{"compound": "PtV2Ge", "space_group": "P4/mmm, #123", "method": "r2SCAN", "remark": "The state that began with all its spins parallel has lost its moments, and lies 148 meV per spin above this order in r2SCAN, which is far less than parallel spins do in the model. So its spins don't follow the model, and none of these values can be relied on", "⟨μ_spin(V)⟩ including induced moments [Bohr magnetons]": 1.6}
{"compound": "Te3Se", "space_group": "C2/m", "method": "r²SCAN+rVV10", "occupation n_5s per Te atom": 1.9, "DOS-weighted average of E − E_F over occupied Te 5s states [eV]": -11.54, "occupation n_5p per Te atom": 3.9, "DOS-weighted average of E − E_F over occupied Te 5p states [eV]": -3.40, "occupation n_4p per Se atom": 4.3, "DOS-weighted average of E − E_F over occupied Se 4p states [eV]": -3.39}
{"compound": "PbCdGeO4", "space_group": "Pmc21, #26", "method": "PBEsol", "remark": "without LO-TO splitting", "maximum zone-center phonon frequency (no LO-TO splitting) [cm-1]": 500}
{"compound": "Heusler AlNbCo2", "space_group": "Fm-3m, #225", "method": "r2SCAN", "magnetic moment per atom [μB/atom]": 0.50, "measured": "saturation moment per atom 0.338 μB (L2_1)"}
{"compound": "MnVTiN", "space_group": "I4mm, #107", "method": "r2SCAN", "color coordinate L*": 75, "a*": 1, "CIELAB yellow-blue coordinate b*": -1, "chroma C*": 2}
{"compound": "Fe2NiB2", "space_group": "P4/mbm", "system": "Pt substituting for Ni, 1 in 8", "method": "HSE06", "near-Fermi-level density of states (DOS, window half-width ≈ 0.4 eV) [states/eV per atom]": 0.247, "electron spin polarization in an energy window around E_F [%]": -26.30, "net spin magnetization integrated over the cell [Bohr magnetons]": 44.17, "maximum local spin moment [Bohr magnetons]": 2.700}
{"compound": "YbLiCs2At6", "space_group": "Fm-3m, #225", "method": "r²SCAN+rVV10", "mean Bader basin volume V_Bader of Cs [Å3]": 43.4, "mean Bader basin volume V_Bader of Li [Å3]": 4.1, "mean Bader basin volume V_Bader of Yb [Å3]": 16.8, "mean Bader basin volume V_Bader of At [Å3]": 56.8}
{"compound": "InAgMg2Te4", "space_group": "I-42m, #121", "system": "Ge dopant on an In site (GeIn), 1 out of 4", "method": "PBEsol", "substitution energy E_sub [eV]": 1.23}